We ran r²SCAN on WNi2Pd6 (C2/m) and found that its NN Ni–Pd separation is 2.59 angstrom, its NN W–Ni separation is 2.59 angstrom and its dNN(Pd–Pd) is 2.67 angstrom.
When a film of Nb3Ta on amorphous Al2O3 is calculated with r2SCAN with HSE06 band edges (remark: a learned potential made the glass; doubtful), the EF − Ev at the interface is 4.388 eV.
When K4IrO4 (C2/m) is calculated with r²SCAN, the cell volume per atom is 18.9 Å³/atom.
We ran r²SCAN on TiAlB4 (Immm) and found that its unscreened Drude plasma frequency ħω_p is 5.30 eV, its minimum unscreened ħω_p over polarizations is 3.90 eV, its total solar absorptance of an opaque surface is 47 %, its T_vis of a 10 nm film is 27 %, its width of the hyperbolic region is 0.00 eV and its average interband contribution to Im(ε) in the 800–2500 nm range is 16.
We ran r²SCAN on HfTiNb2Ge2 (I4mm) and found that its minimum optical phonon frequency ω_min at the Γ point (imaginary modes negative) is 100.6 cm⁻¹.
We ran r2SCAN+rVV10 shifted to the HSE06 gap on C14H15N3O4S (P-1) and found that its photon energy hν at the 1 per micron onset of direct absorption is 2.93 eV, its computed absorption onset relative to the band gap is 0.14 eV, its photon energy hν at the 10 per micron onset of direct absorption is 4.07 eV, its direct absorption coefficient at 589 nm is 0.00 per μm and its ideal solar cell efficiency η (thickness L = 0.5 μm, direct absorption) is 5.0 %.
We ran r²SCAN on Hf3AsP2 (P63/mmc) and found that its Hf 5d partial density of states at the Fermi level per eV per Hf atom is 0.61, its As 4s partial density of states at the Fermi level per eV per As atom is 0.008, its As 4p partial density of states at the Fermi level per eV per As atom is 0.11 and its P 3p partial density of states at the Fermi level per eV per P atom is 0.13.
When Zr6Ge2Si (P-62m) is calculated with r²SCAN, the interband contribution to ε2 at 0.5 eV is 45, the interband contribution to ε2 at 0.75 eV is 24, the interband contribution to ε2 at 1 eV is 22, the interband contribution to ε2 at 1.25 eV is 30, the interband contribution to ε2 at 1.5 eV is 35 and the interband contribution to ε2 at 2 eV is 22.
When IrPt5 (Cmmm) is calculated with r²SCAN, the plasma frequency is 6.71 eV, the Fermi velocity vF (rms) is 4.03 ×10⁵ m/s, the product of electrical resistivity ρ and carrier mean free path λ is 5.03 ×10⁻¹⁶ Ω m², the lowest plasma frequency ωp is 6.44 eV, the highest plasma frequency ωp in any direction is 7.12 eV and the product of resistivity and electron mean free path along the most favourable axis is 4.38 ×10⁻¹⁶ Ω m².
When AgCu2TaSe4 (P-42m) is calculated with Meep, on r2SCAN+rVV10 with the gap of HSE06, the wire-grid polarizer extinction ratio at 193 nm is 38.3 dB and the optical transmission through the wire-grid polarizer (WGP) at 193 nm is 28 %.
When Cs2Sb3Te6 (C2/m) is calculated with r2SCAN+rVV10, the density is 5.23 g/cm³, the energy relative to competing phases is 48 meV/atom, the atomization energy per atom is 2.73 eV atom⁻¹ and the DOS(EF) is 0.49 per eV per atom.
When Cd(SH)Cl (P63mc) is calculated with r2SCAN+rVV10, the computed band gap Eg is 2.96 eV.
We ran HSE06 on MgScTiS4 (Imma) and found that its max abs(m) in Ti atomic spheres is 0.82 μB.
When Na3Li2AtO6 (C2/m) is calculated with r²SCAN, the cell volume per atom is 11.2 Å³/atom.
When RbAsCl6 (F-43m) is calculated with r2SCAN+rVV10 shifted to the HSE06 gap, the refractive index n (λ → ∞) is 1.79, the electronic contribution to the dielectric constant is 3.21, the real part of the complex refractive index at 589 nm is 1.87, the photon energy hν at the 1 per micron onset of direct absorption is 2.63 eV, the computed absorption onset relative to the band gap is 0.78 eV and the photon energy hν at the 10 per micron onset of direct absorption is 3.35 eV.
When Rh10SnPb (C2/m) (+1% uniaxial strain along [100]) is calculated with PET-OMat-S (machine-learned potential), the minimum optical phonon frequency ω_min at the Γ point (imaginary modes negative) is 71.36 cm⁻¹.
We ran r²SCAN on La2Mg2Zn15 (R-3m) and found that its E_f is -0.29 eV atom⁻¹.
We ran HSE06 on the (110) facet of CdGa2SnAs4 (I-42m) (outermost layer half a layer of Ga2As2, subsurface CdSnAs2, from the bulk band edges) and found that its CBM depth below vacuum is 4.02 eV.
When MgScMoO4 (Imma) (at 600 K) is calculated with r2SCAN+U, the cubic anharmonic force as a percentage of the harmonic force at classical thermal displacements is 23, the percent of heat-carrying phonon scattering due to four-phonon processes is 7 and the off-diagonal contribution to lattice thermal conductivity in percent is 4.
When BaYLiTe3 (P21/m) is calculated with r²SCAN, the cell volume per atom is 34.1 Å³/atom.
When AgBi2SbO6 (R3) is calculated with r²SCAN, the frequency of the highest polar LO mode is 625 cm⁻¹.
Experimentally, Li2O (cubic, Fm-3m) has a refractive index of 1.644 (at 589 nm, 298 K). When Li2O (I41/amd) is calculated with r2SCAN, of the electrons alone, at long wavelengths, the birefringence δ is 0.058 and the refractive index is 1.621.
When Ni8SiP2 (Immm) is calculated with r²SCAN, the E_f is -0.42 eV atom⁻¹.
We ran r²SCAN on YScO3 (Pmn21) and found that its harmonic average of the effective mass of holes over crystal directions is 2.295 m_0.
When C4H6O2 (Fdd2) is calculated with TM, the electron effective mass is 1.64 m_0.
When Ag4Au3In (Immm) is calculated with r²SCAN, the silver 4d occupation number per atom is 9.9, the EF-referenced center of mass of the occupied Ag 4d partial DOS is -4.74 eV, the gold 5d occupation number per atom is 9.7, the EF-referenced center of mass of the occupied Au 5d partial DOS is -4.61 eV, the indium 5s occupation number per atom is 1.4 and the EF-referenced center of mass of the occupied In 5s partial DOS is -5.92 eV.
When CsDyZnTe3 (Cmcm) is calculated with r2SCAN+rVV10, the unsigned quadrupole coupling constant (QCC) of Zn is 7.94 MHz and the maximum zinc nuclear quadrupole resonance (NQR) frequency is 2.26 MHz.
We ran r2SCAN+U on LiVSiO4 (Pnma) and found that its density is 3.59 g/cm³ and its energy relative to competing phases is 15 meV/atom.
We ran PET-OMat-S (machine-learned potential) on SrMnCoP2 (I-4m2) and found that its minimum optical phonon frequency ω_min at the Γ point (imaginary modes negative) is 111.3 cm⁻¹.
We ran r2SCAN+rVV10 with HSE06 band edges on CuZn(110) on BN(110) (zinc blende structure) and found that its Ec − EF at the interface is 2.69 eV.
When the (001) facet of Tl6Cd2Br3Cl7 (Pm) is calculated with r2SCAN+rVV10, the E_surf is 0.23 J m⁻².
We ran r²SCAN on Sc2Pd9Cu (P4/mmm) and found that its ρλ product along the least favorable axis is 14.4 ×10⁻¹⁶ Ω m².